DFT results

r2SCAN+rVV10 run on hexagonal barium lanthanum selenide (BaLa3Se4) (space group P63/mmc) finished: perceptual lightness L* = 46, a* value = -7, CIELAB b* = 11, C*ab = 13
DFT (r2SCAN) run on orthorhombic Pt-Ti-Al compound Pt2TiAl (space group Pmmn) finished: perceptual lightness L* = 76, a* value = 3, CIELAB b* = 1, C*ab = 3
DFT (r2SCAN) run on rhombohedral Hf-Ni-Be compound Hf2Ni2Be15 (space group R-3m) finished: perceptual lightness L* = 80, a* value = 2, CIELAB b* = 8, C*ab = 9
DFT (r2SCAN) run on tetragonal Mg-Ir-Zn compound MgIr4Zn8 (space group I4/mmm) finished: perceptual lightness L* = 73, a* value = 5, CIELAB b* = 10, C*ab = 11
DFT (r2SCAN) run on tetragonal lanthanum nickel tin arsenide (La2Ni4SnAs3) (space group P-4m2) finished: perceptual lightness L* = 73, a* value = 0.00, CIELAB b* = 4, C*ab = 4
DFT (r2SCAN) run on tetragonal Ni-Rh-Ga compound NiRhGa2 (space group P4/mmm) finished: perceptual lightness L* = 75, a* value = 1, CIELAB b* = -3, C*ab = 3
DFT (r2SCAN) run on SrRu2Ge2B (space group P4/mmm) finished: perceptual lightness L* = 69, a* value = 6, CIELAB b* = -2, C*ab = 6
DFT (r2SCAN) run on hexagonal Zr-Ni-Au-Al compound ZrNiAuAl (space group P63mc) finished: perceptual lightness L* = 75, a* value = -3, CIELAB b* = -3, C*ab = 4
DFT (r2SCAN) run on orthorhombic Mg-Rh-Cu compound Mg3Rh2Cu (space group Cmmm) finished: perceptual lightness L* = 82, a* value = -1, CIELAB b* = 7, C*ab = 7
DFT (r2SCAN) run on monoclinic magnesium platinum silicide (MgPt2Si2) (space group C2/m) finished: perceptual lightness L* = 74, a* value = 0.00, CIELAB b* = 4, C*ab = 4
DFT (r2SCAN) run on tetragonal Ti2Ru5GeB2 (space group P4/mbm) finished: perceptual lightness L* = 78, a* value = 1, CIELAB b* = 1, C*ab = 2
DFT (r2SCAN) run on tetragonal thorium palladium silicide (ThPd2Si2) (space group I4/mmm) finished: perceptual lightness L* = 76, a* value = -6, CIELAB b* = 6, C*ab = 9
DFT (r2SCAN) run on tetragonal yttrium iridium germanide (Y2IrGe2) (space group P4/mbm) finished: perceptual lightness L* = 72, a* value = -1, CIELAB b* = -2, C*ab = 2
DFT (r2SCAN) run on HfIrAl (space group Pnma) finished: perceptual lightness L* = 75, a* value = 3, CIELAB b* = 1, C*ab = 3
DFT (r2SCAN) run on hexagonal zirconium indium sulfide (Zr5In3S) (space group P63/mcm) finished: perceptual lightness L* = 75, a* value = 1, CIELAB b* = 3, C*ab = 3
DFT (r2SCAN) run on monoclinic strontium zinc germanide (Sr2Zn2Ge) (space group C2/m) finished: perceptual lightness L* = 74, a* value = -2, CIELAB b* = 5, C*ab = 5